First-principles data

We ran r2SCAN+rVV10 on VSe2 (vanadium diselenide) in Fmm2, orthorhombic (remark: elastically unstable) and found that its mass density is 5.56 g/cm³.
We ran r2SCAN+rVV10 on amorphous tantalum aluminum lanthanum oxide (Al/(Ta+Al+La) = 0.24, La/(Ta+Al+La) = 0.13) (remark: a learned potential made the glass) and found that its ρ is 6.72 g/cm³.
We ran r2SCAN+rVV10 on SrPd2F6 in C2/m and found that its mass density is 4.90 g/cm³.
We ran HSE06 hybrid DFT on Ba2KO6Re in Fm-3m, cubic and found that its mass density is 6.134 g/cm³, its mean distance to the closest neighbouring atom is 2.168 angstrom, its cell parameter a is 8.642 angstrom and its mean K-site bond distance (CN = 6) is 2.451 angstrom.